First-principles data

Calculations on Ti₂CoIn (F4̄3m, cubic) with DFT-HSE06 (remark: doubtful) yield a net magnetic moment of 0.51 μB per atom.
With r2SCAN+rVV10, we obtain for RbAuUTe₃ (Cmcm, orthorhombic) a net magnetic moment of 0.00 μB per atom.
With DFT-HSE06, we obtain for Ta₂WFe (P4/mmm, tetragonal) ((110)-layered antiferromagnetic order) a net magnetic moment of 0.09 μB per atom.
Calculations on La2Zn2In (P4/mbm) with DFT-r2SCAN yield a net magnetic moment of 0.07 μB per atom.
Calculations on Na₂Mg₅Si₄O₁₄ (P1̄, triclinic) with r2SCAN+U yield a net magnetic moment of 0.00 μB per atom.
Calculations on LiSrIn₄ (Cmcm, orthorhombic) with DFT-r2SCAN yield a net magnetic moment of 0.00 μB per atom.
With DFT-r2SCAN, we obtain for La₃Pd₂Sn₂ (Pbcm, orthorhombic) a net magnetic moment of 0.12 μB per atom.
With DFT-r2SCAN, we obtain for Cs₃BaBiZrTe₃ (P2₁/c, monoclinic) a net magnetic moment of 0.00 μB per atom.
With r2SCAN+U, we obtain for Fr₂PuO₄ (I4/mmm, tetragonal) a net magnetic moment of 0.00 μB per atom.
With DFT-r2SCAN, we obtain for NaFeO3 (R-3) a net magnetic moment of 0.00 μB per atom.
With rVV10, we obtain for TaRe₃S₄Se₄ (P3m1, trigonal) a net magnetic moment of 0.03 μB per atom.
With r2SCAN+rVV10, we obtain for CoAt₂ (I4̄2d, tetragonal) a net magnetic moment of 0.00 μB per atom.
Calculations on MnNbF6 (Fm-3m) with r2SCAN+U yield a net magnetic moment of 0.00 μB per atom.
Calculations on B2 YRh (Pm-3m) with DFT-PBE yield a net magnetic moment of 0.00 μB per atom.
Calculations on CrCoNi (Imm2, orthorhombic) with DFT-r2SCAN yield a net magnetic moment of 0.00 μB per atom.
Calculations on CuCoCr₂Te₆ (Pmm2, orthorhombic) with r2SCAN+rVV10 (remark: the magnetic order is undecided) yield a net magnetic moment of 0.55 μB per atom.
Calculations on Mo₃InO₉ (P6mm, hexagonal) (ε_[0001] = +3.6%, uniaxial) with DFT-PBEsol yield a net magnetic moment of 0.06 μB per atom.
With DFT-PBEsol, we obtain for Fe₄Pd₃Ni (010) (C2/m, monoclinic) (t_film = 6.8 Å) a net magnetic moment of 1.68 μB per atom.
Calculations on CrC2 (P6/mmm) (on the lattice of CrB2) with DFT-PBEsol yield a net magnetic moment of 0.65 μB per atom.
Calculations on RbBa₂Cr₂F₁₁ (I4/mmm, tetragonal) with r2SCAN+U yield a net magnetic moment of 0.00 μB per atom.
With r2SCAN+U, we obtain for K2NiRh2O6 (C2/m) a net magnetic moment of 0.00 μB per atom.
With DFT-r2SCAN, we obtain for Gd2MnAl3 (R-3m) a net magnetic moment of 1.96 μB per atom.
With HSE12s, we obtain for Fe₂Rh₈PtAuGa₄ (I4/mmm, tetragonal) (remark: doubtful: it relaxed to a cell whose proportions differ from the given one's by over 8%) a net magnetic moment of 0.81 μB per atom.
With r2SCAN+U+rVV10, we obtain for CrV₃O₁₀ (P4̄m2, tetragonal) a net magnetic moment of 0.07 μB per atom.